First-principles data

With DFT (PBEsol), we obtain for vulcanite CuTe in Pmmn a unit cell volume of 88.04 Å³ and a number of formula units Z of 2.
With r2SCAN meta-GGA, we obtain for BaCuO2 in Cmmm a unit cell volume (Z = 4) of 244.2 Å³.
Calculations on tetragonal ordered Cd<sub>0.5</sub>Zn<sub>0.5</sub>Se in P-4m2, tetragonal with PBE+D4 yield a volume of the conventional unit cell (4 atoms) of 103.2 Å³.
With DFT (PBEsol), we obtain for ottemannite ditin trisulfide a unit cell volume of 458.4 Å³, a number of atoms in the cell of 20 and a volume per atom of 22.92 Å³.